Simulation summary

formula; symmetry; functional; theoretical energy band gap [eV]
Y4Te3S4; #12; HISS; 2.4
CeNb3O9; #51; DFT (r2SCAN); 0.0